First-principles data

B-Ta2O5 (C2/c), Er on Ta's site by r2SCAN with HSE06 band edges (remark: further charges may be stable; 4f levels left out) -> transition level below conduction band (-1/-2) 3.51 eV